Computed values

RbClO3 (R3m) by B3LYP (remark: the highest polar mode's) -> TO phonon at Γ 943 cm⁻¹